Calculated properties

We ran r2SCAN meta-GGA on Cs4BaI6 (space group R-3c) and found that its volume of the unit cell (hexagonal axes, 66 atoms) is 3645 Å³. We ran r2SCAN meta-GGA on BaScSn (space group P4/nmm) and found that its unit cell volume is 206.9 Å³ and its number of formula units Z is 2.